DFT results

r2SCAN+rVV10 predicts that C7H12O6 (P21) has an E_hull of 203 meV/atom, an E_coh of 4.53 eV/atom and a mass per unit volume of 1.64 g/cm^3.
Boltzmann equation in r2SCAN gives trigonal radium calcium oxide RaCa2O3 (P-3m1) a ratio of coherence conductivity κc to total lattice thermal conductivity κL at 300 K (BTE with the r2SCAN functional) of 10.94 %, a κL,max/κL,min (r2SCAN, 300 K) of 1.38, a lattice thermal conductivity along the least conductive direction at 300 K (r2SCAN) of 2.33 W/m·K, a mean relative phonon linewidth at 300 K (r2SCAN) of 4.9 % and a κl,avg (300 K, phonon BTE, r2SCAN) of 2.92 W/m·K.
r2SCAN+SOC predicts that trigonal Co-In compound Co3In2 (P-3m1) has a magnetic moment per atom of 1.01 Bohr magnetons per atom.
PET-MAD-S 1.6 (machine-learned potential) predicts that orthorhombic Na3Ba2SrAsSb2 (Amm2) has a transverse elastic wave velocity in the polycrystal of 2.226 km s⁻¹ and a Debye temperature from elastic constants of 229.1 K.